Simulation summary

ThPa₂O₆ in P-3m1, trigonal by r2SCAN meta-GGA => average Bader volume of Th 17.0 Å³, average Bader volume of Pa 16.4 Å³, average Bader volume of O 12.6 Å³
L12 Mg₃In, (110)-oriented surface, terminated by a half layer of Mg over MgIn by r2SCAN meta-GGA => perpendicular relaxation of the outermost magnesium atoms away from the slab's central plane -0.13 angstrom
Rb2ThF6 in P-62m, interstitial Rb by r2SCAN with HSE06 band edges (remark: further charges may be stable) => photoluminescence linewidth at 300 K for recombination of a valence-band hole with the defect in charge state 0 0.72 eV
cubic GeTe(110)/BaMgF₄(010) by r2SCAN+rVV10 with HSE06 band edges => Ev(GeTe) - Ev(BaMgF₄) 5.63 eV, Ec(GeTe) - Ec(BaMgF₄) -3.55 eV
Mg5Ag2In2 in Cmce by r2SCAN meta-GGA => electronic DOS at the Fermi energy 0.37 per eV per atom
Sr₂TiO₄(001) covered by V(100) by r2SCAN+rVV10 (remark: this method failed a lab check: work of separation) => work per unit area to separate the interface into two free surfaces 1.61 J/m²
CsK₂CuO₂ in I4/mmm, tetragonal by r2SCAN meta-GGA => main component Vzz of the EFG tensor at O 5.44 ×10²¹ V/m², EFG asymmetry (O) 0.00, magnitude of e²qQ/h at the O site 3.37 MHz, highest-frequency O NQR line 1.01 MHz
Rb5KBi2 in P-6m2 by r2SCAN+rVV10 => number of electrons in occupied 6p states per Bi atom 4.7, occupied Bi 6p band centre relative to the VBM -0.41 eV